Computed values

Within r2SCAN, of the electrons alone, at long wavelengths, rutile MgF2 (P42/mnm) is found to have a linear birefringence of 0.012 and a refractive index (RI) of 1.397. In experiments on it, the size of the birefringence is 0.012 (single crystal, green light, optically positive) and the refractive index is 1.35 (infrared).

tetragonal TaVO₅ (No. 85) was studied in r2SCAN+U, of the electrons alone, at long wavelengths, where its linear birefringence equals 0.214 and its refractive index (RI) equals 2.245.

triclinic Sr₄Hf₃TiO₁₂ (No. 2) was studied in PBE0, of the electrons alone, at long wavelengths, where its linear birefringence equals 0.013 and its refractive index (RI) equals 2.031.

orthorhombic SrCaGa₄O₈ (No. 44) was studied in r2SCAN, of the electrons alone, at long wavelengths, where its linear birefringence equals 0.053 and its refractive index (RI) equals 1.812.

tetragonal ordered Ga₀.₅Al₀.₅Sb (No. 115) was studied in r2SCAN, of the electrons alone, at long wavelengths, where its linear birefringence equals 0.004 and its refractive index (RI) equals 3.541.